B2GaHf2Ir5 in P4/mbm
functional: DFT (r2SCAN)
mean atomic volume: 14 Å³/atom

Ga2VBr8 in C2/m
functional: r2SCAN+U+rVV10
splitting between the top valence band and the next same-spin band: 0.05 eV

Co2PtSc in Pm
functional: DFT (r2SCAN)
formation enthalpy: -0.6 eV atom⁻¹

BaIrTi in P4/nmm
functional: DFT (r2SCAN)
mean atomic volume: 30 Å³/atom

NaO4PrTi in P4/nmm, valence-band holes
functional: hybrid DFT (HSE06)
Seebeck coefficient at 600 K and a carrier concentration of 1e+18 cm⁻³: 833 μV/K
Seebeck coefficient at 600 K and a carrier concentration of 1e+19 cm⁻³: 634 μV/K
Seebeck coefficient at 600 K and a carrier concentration of 1e+20 cm⁻³: 437 μV/K
Seebeck coefficient at 600 K and a carrier concentration of 1e+21 cm⁻³: 245 μV/K

Al3As5Ba3 in R-3c, Al_{i} defect
functional: DD-RSH-CAM
(3+/2+) triple donor level above the valence band: 0.62 eV
(3+/2+) triple donor level below the conduction band: 1.47 eV
(2+/+) double donor level above the valence band: 0.65 eV
(2+/+) double donor level below the conduction band: 1.45 eV
(+/0) donor level above the valence band: 1.50 eV
(+/0) donor level below the conduction band: 0.59 eV

Li8O6Ta in P-1
functional: DFT (r2SCAN)
distance to the convex hull: 91 meV atom⁻¹
atomisation energy per atom: 4.69 eV atom⁻¹
mass density: 4.27 g/cm^3
E_form (SOC): -2.186 eV atom⁻¹

C2SiTa3 in P63/mmc
functional: DFT (r2SCAN)
N(E_F): 0.47 per eV per atom

F-43m zinc selenide (110) deposited on P-4m2 CdZnTe2(100) [zincblende (110)]
functional: r2SCAN+rVV10
ideal work of separation (W_sep): 0.169 J/m^2
shortest interatomic distance across the interface: 3.58 Å
interface dipole potential step ΔV: -0.0342 eV

NpSi2 in I41/amd
functional: DFT (r2SCAN)
perceptual lightness L*: 78
CIELAB a* (+ red, − green): 2
yellowness (b*): 2
colour coordinate C* (CIELAB): 3

Ge5Si2C in Cmm2, at 8 GPa
functional: DFT (r2SCAN)
N(E) within ~0.2 eV of E_F: 0.040 states/eV per atom

a-HfSiO4 with a CoV overlayer
functional: r2SCAN with HSE06 band edges
remark: a learned potential made the glass; doubtful
hole barrier height: 4.625 eV

FPS3 in Pc
functional: DFT (r2SCAN)
remark: signs depend on the cell's orientation
frequency-doubling coefficient d11: 37.8 pm/V
frequency-doubling coefficient d12: -3.27 pm/V
frequency-doubling coefficient d33: 2.42 pm/V
frequency-doubling coefficient d32: 1.88 pm/V
frequency-doubling coefficient d31: -1.69 pm/V
frequency-doubling coefficient d13: 0.13 pm/V

ScAgSb2 in P4/nmm
functional: DFT (r2SCAN)
11 component of the elastic stiffness tensor in Voigt notation: 113 GPa
12 component of the elastic stiffness tensor in Voigt notation: 78.0 GPa
13 component of the elastic stiffness tensor in Voigt notation: 54.5 GPa
33 component of the elastic stiffness tensor in Voigt notation: 75.9 GPa
44 component of the elastic stiffness tensor in Voigt notation: 28.3 GPa
66 component of the elastic stiffness tensor in Voigt notation: 45.6 GPa

La4O19Pt6 in I23
functional: DFT (r2SCAN)
electric field gradient V_zz at La: 6.03 ×10²¹ V/m²
electric field gradient asymmetry η at the lanthanum nucleus: 0.00
magnitude of C_Q(La): 30.0 MHz
highest-frequency La NQR line: 6.44 MHz

CaGaGe2Rh in I-4m2
functional: DFT (r2SCAN)
plasma frequency: 4.01 eV
r.m.s. Fermi speed: 6.16 ×10⁵ m/s
ρλ: 19.9 ×10⁻¹⁶ Ω m²
smallest intraband plasma frequency: 3.23 eV
largest principal value of ω_p: 4.35 eV
ρ × λ (best axis): 17.0 ×10⁻¹⁶ Ω m²